First-principles data

r²SCAN gives Rh2PtCu (R3m) a mean Rh Bader volume of 13.9 Å³, a mean Pt Bader volume of 15.8 Å³ and a mean Cu Bader volume of 11.1 Å³.